Formula  Space group  Theory  Result
SiO2  Pna21  PET-MAD-S 1.6 (machine-learned potential)  unit cell volume 175.7 Å³; number of formula units Z 4
Ir5WTi6  Cmmm  PBEsol  unit-cell volume (Z = 2) 352.1 Å³; volume per atom 14.67 Å³
zinc-blende GaAs  F-43m  LDA  cell volume V (8 atoms) 176.8 Å³
2Ha-tantalum(IV) selenide  -  rVV10  cell volume (6 atoms) 138.4 Å³
Al2ZnRh  I-4m2  r2SCAN  unit cell volume 111.0 Å³; number of formula units Z 2
SiGe  Cm  Tersoff (force field)  unit cell volume 510.7 Å³; number of formula units Z 12
Pd3Zr  I4/mmm  PBEsol  unit cell volume 126.0 Å³; number of formula units Z 2; volume per atom 15.75 Å³
NbTi3N4  P4/mmm  PET-MAD-S 1.6 (machine-learned potential)  unit-cell volume (8 atoms) 79.00 Å³; volume per atom 9.874 Å³
HgNa2O2  I4/mmm  PBE+D3(BJ)  volume of the unit cell 153.9 Å³; number of atoms in the cell 10
MoP2  P-6m2  PET-OMAD-S (machine-learned potential)  unit cell volume 47.73 Å³; number of atoms in the cell 3
Al4Pd2Fe  R-3m  r2SCAN  cell volume (hexagonal axes) 311.4 Å³; number of formula units Z 3
cadmium polonide  F-43m  PET-MAD-S 1.6 (machine-learned potential)  unit cell volume (Z = 4) 303.9 Å³